Computed values

At the r2SCAN with HSE06 band edges level, a nitrogen vacancy in Ba2CaC6O6N6 [R-3, #148] (atomic chemical potentials pinned by the products of host decomposition) (remark: further charges may be stable) shows a defect formation energy at mid-gap of 2.04 eV. At the r2SCAN with HSE06 band edges level, substitutional dysprosium on the yttrium site in Sr6Y2Al4O15 [C2, #5] (under the most favorable growth conditions for the defect) shows a defect formation energy at mid-gap of -0.07 eV.